First-principles data

With DFT-r2SCAN, we obtain for V3AlC (space group Pm-3m, No. 221) a magnetic moment per formula unit of 2.06 μB.

Calculations on In2Sn2Te3 (space group R-3m, No. 166) with vdW-DF-cx yield a magnetic moment per formula unit of 0.00 μB.

Calculations on CoNiCu (space group P3m1, No. 156) with rMGGAC (remark: doubtful: the run may have ended in a false, metastable or unconverged electronic or spin state; other calculations of this phase find no net moment) yield a magnetic moment per formula unit of 2.63 μB.

With DFT-r2SCAN, we obtain for RuZn4 (space group I4/m, No. 87) (remark: the magnetic order is undecided) a magnetic moment per formula unit of 0.1 μB.

Calculations on Sc5Si2Te2 (space group Cmcm, No. 63) with DFT-r2SCAN yield a magnetic moment per formula unit of 0.00 μB.

With DFT-r2SCAN, we obtain for Cd2TiO4 (space group Fd-3m, No. 227) a magnetic moment per formula unit of 0.00 μB.

With DFT-r2SCAN, we obtain for Be2PbSiP4 (space group I-4, No. 82) a magnetic moment per formula unit of 0.00 μB.

Calculations on CrTiWN3 (space group P-3m1, No. 164) with LAK (remark: another spin order may be lower) yield a magnetic moment per formula unit of 2.25 μB.

With r2SCAN+rVV10, we obtain for Ni2GeTe5 (space group P63/mmc) a magnetic moment per formula unit of 0.00 μB.

Calculations on LiBa3Ir2O9 (space group P63/mmc, No. 194) with DFT-r2SCAN (remark: the magnetic order is undecided) yield a magnetic moment per formula unit of 0.00 μB.

Calculations on Cr5B3 (space group I4/mcm, No. 140) with DFT-r2SCAN yield a magnetic moment per formula unit of 0.00 μB.

With DFT-r2SCAN, we obtain for Cs2GeCl3F (space group Pnma, No. 62) a magnetic moment per formula unit of 0.00 μB.

With DFT-r2SCAN, we obtain for Ca2NiIr4P3 (space group P-4m2, No. 115) a magnetic moment per formula unit of 0.00 μB.

Calculations on ScMnSi (space group P4/nmm) with DFT-HSE06 (remark: other calculations of this phase find no net moment) yield a magnetic moment per formula unit of 3.02 μB.

Calculations on Sr2SnSiAs4 (space group C2/c, No. 15) with DFT-r2SCAN yield a magnetic moment per formula unit of 0.00 μB.

Calculations on InGaAl2O6 (space group C2/c, No. 15) with DFT-r2SCAN yield a magnetic moment per formula unit of 0.00 μB.